Computed values

formula & space group & theory & remark & result \\
\hline
Li3CuB3O7 & P-1, #2 & r2SCAN & - & gap slope with pressure 8.1 meV/GPa; calculated gap slope with log volume -0.37 eV; calculated least direct gap slope with log volume -0.38 eV; log moment slope with log volume 0.02; hydrostatic bulk modulus 45.0 GPa \\
DyFe3(BO3)4 & P3121 & r²SCAN+U & 4f levels left out; 4f moments left out & gap slope with pressure 12.9 meV/GPa; calculated gap slope with log volume -2.07 eV; calculated least direct gap slope with log volume -2.07 eV; log moment slope with log volume 0.03; hydrostatic bulk modulus 161 GPa \\
MgIn2GeO6 & R3, #146 & r2SCAN & - & gap slope with pressure 38.5 meV/GPa; calculated gap slope with log volume -6.18 eV; calculated least direct gap slope with log volume -6.05 eV; hydrostatic bulk modulus 161 GPa \\
SrCaSiS4 & Ama2, #40 & r2SCAN & - & gap slope with pressure -0.4 meV/GPa; calculated gap slope with log volume 0.01 eV; calculated least direct gap slope with log volume -0.13 eV; hydrostatic bulk modulus 37.6 GPa \\